DFT results

Within GGA-PBEsol, NaTl-type LiGa is found to have a lowest zone-centre optic mode frequency (negative when imaginary) of 173.5 cm-1, a directionally averaged linear coefficient of thermal expansion (CTE) at room temperature of 26.86 10⁻⁶/K, a mean Gruneisen parameter ⟨γ⟩ (300 K) of 1.511, a C_p at room temperature of 46.50 J/(mol K) and a S_298.15 of 57.12 J/(mol K).